DFT results

NbS3 [P21/c], O on S's site, site 4e at 0.38 0.16 0.59, in the growth that favours it most by r²SCAN+rVV10 with HSE06 band edges → formation energy in the +1 charge state with the Fermi level at the valence band maximum 0.91 eV, formation energy in the 0 charge state with the Fermi level at the valence band maximum 1.36 eV, formation energy in the -1 charge state with the Fermi level at the valence band maximum 2.28 eV, formation energy in the -2 charge state with the Fermi level at the valence band maximum 3.50 eV
TiWTc [Cmcm] by DFT-r2SCAN → W–Tc nearest-neighbor distance 2.65 Å, Ti–Tc nearest-neighbor distance 2.68 Å
CoFeBi2O8 [Cmmm], +2.25% biaxial strain in the (100) plane, other dimensions held by DFT-PBEsol → average DOS within approximately ±0.4 eV of the Fermi level 0.467 states/eV per atom, spin polarisation near the Fermi level -49.06 %, maximum site-projected spin moment 2.118 μ_B, elastic strain energy 11.66 meV per atom, mean in-plane normal stress in the tension-positive convention 7.255 GPa
BaNd2Mn2O7 [I4/mmm] by DFT-r2SCAN → mean Mn spin magnetic moment including the spin polarization it induces 3.99 μ_B
Fe2PdPtTe8 [C2/m], +2% biaxial strain parallel to (001), zero out-of-plane strain by DFT-PBEsol → longest Te bond length in the first coordination shell 2.747 Å
CaPt6B4 [P-3m1] by DFT-r2SCAN → g(E_F) 0.28 per eV per atom
Y2Co3Ru [R-3m] by r²SCAN+SOC → Co orbital moment for magnetization along the c axis 0.087 μ_B, orbital magnetic moment of cobalt with spins along the a axis 0.091 μ_B
cubanite (CuFe2S3) by r²SCAN+SOC → Fe orbital moment for magnetization along the c axis 0.043 μ_B, Fe orbital magnetic moment (spin quantization axis along b) 0.037 μ_B
Ba3Pd4Ag2 [C2/m] by DFT-r2SCAN → C46 6.0 GPa
AlMoO(PO4)2 [P4/ncc] by DFT-HSE06 → largest unsigned sphere-projected magnetic moment among molybdenum sites 0.42 μ_B
HfZrC2 [R-3m] by DFT-r2SCAN → Hf–C nearest-neighbor distance 2.33 Å, Zr–C nearest-neighbor distance 2.35 Å
La2CoPd3As4 [P-4m2] by DFT-r2SCAN → compression modulus 113 GPa
RuNiCuAl3 [P4mm] by DFT-HSE06 (remark: without LO-TO splitting) → highest phonon wavenumber at q = 0 (without LO–TO splitting) 389 cm-1
MnScN2 [C2/m] by DFT-r2SCAN → calculated density 5.03 g cm⁻³, E_hull (compound itself excluded from the hull) 47 meV per atom, cohesive energy (E_coh) 5.55 eV atom⁻¹
Rb3Nb(O2)4(112) [I-42m] by DFT-r2SCAN → surface energy per unit area 0.37 J m⁻²
Sc5GeS5 [C2/m] by DFT-r2SCAN → temperature coefficient of resistance (TCR) at 300 K 0.40 % per K, electrical resistivity at 77 K 2.3 μΩ-cm, ρ_wire (8 nm, 300 K, best of three axes) 44 μΩ-cm, electronic mean free path λ at T = 300 K weighted by contribution to the current 12 nm, Drude relaxation time at 300 K 21 fs, κ_el at 300 K from the Wiedemann–Franz relation 28 W/(m K)
Pb2Bi2Se2S3 [P-3m1] by r²SCAN+rVV10 → electric field gradient V_zz at Pb -0.72 ×10²¹ V/m², EFG asymmetry (Pb) 0.00, electric field gradient V_zz at Bi 0.019 ×10²¹ V/m², EFG asymmetry (Bi) 0.00, Bi NQCC (absolute value) 0.190 MHz, highest-frequency Bi NQR line 0.032 MHz
Fe5Sn [P4/mmm] by DFT-r2SCAN → mean atomic volume 13.4 Å3/atom
ScIn3 on a 6H-SiC(0001) substrate by DFT-r2SCAN → interfacial energy 1.21 J m⁻²
Na2HgCdF6 [P2_1/c] by DFT-r2SCAN → electric field gradient V_zz at Na -1.06 ×10²¹ V/m², EFG asymmetry (Na) 0.51, Na NQCC (absolute value) 2.66 MHz, highest-frequency Na NQR line 1.39 MHz, electric field gradient V_zz at Cd 2.82 ×10²¹ V/m², EFG asymmetry (Cd) 0.76
YCuTeS [R-3m] by r²SCAN shifted to the HSE06 gap → static refractive index n(0) 2.90, electronic part of the relative permittivity (ε_el) 8.43, n at 589 nm 3.35, static electronic birefringence 0.017, double refraction for 589 nm light 0.105, direct absorption edge (α = 1 μm⁻¹) 2.35 eV
MoCrNiIr [Pmmm] by r²SCAN+SOC → orbital magnetic moment of nickel with spins along the a axis 0.024 μ_B
Pd on InGaAs2(110) by r²SCAN with HSE06 band edges (remark: this method failed a lab check: a barrier's change between two contacts on one III–V crystal; this method failed a lab check: a barrier's change between two nitrides or other such compounds on Si or Ge) → n-type SBH 0.0513 eV, p-type SBH 0.468 eV
ZnGa2Te4 [I-42m] by r²SCAN+rVV10 → energy above the hull (EAH) 7 meV per atom, cohesive energy (E_coh) 2.98 eV atom⁻¹, calculated density 5.67 g cm⁻³, DFT+SOC formation energy -0.432 eV atom⁻¹ [observed: ZnGa2Te4 (defect chalcopyrite, I-4): density = 5.67 g/cm³ (structure uncertain)]
Nb3AlC [Pm-3m] by DFT-HSE06 → E_form -0.27 eV atom⁻¹
Y4Ni4Bi3Sb5 [P-4m2] by DFT-r2SCAN → resistivity × MFP, worst axis 43.5 ×10⁻¹⁶ Ω m²
BaNb2O6(100) [Pmma], outermost layer half a layer of BaO, subsurface O, from the bulk band edges by DFT-HSE06 → surface EA 3.20 eV
In15GaSn4 [P4/mmm] by DFT-r2SCAN → optical dielectric constant (real part, 633 nm) -42, Im(ε) at 633 nm 20
Co3Pd4Ni [P-6m2] by DFT-HSE06 → average DOS within approximately ±0.4 eV of the Fermi level 0.428 states/eV per atom, spin polarisation near the Fermi level -47.31 %, maximum site-projected spin moment 2.376 μ_B
W3Se2Te4 [P-6m2], neutral W vacancy (next to 6 Se), 36-site supercell by DFT-PBEsol (remark: doubtful) → total spin magnetic moment of the cell 0.347 μ_B, maximum site-projected spin moment 0.062 μ_B
ScCuSe2 [R-3m] by DFT-PBEsol → wavenumber of the lowest-lying optical phonon at the Brillouin zone centre (negative if imaginary) 56.18 cm-1
Hf2ZrAl [P4/mmm], (101) surface, ending in HfZr over HfAl by DFT-r2SCAN → work function Φ 3.40 eV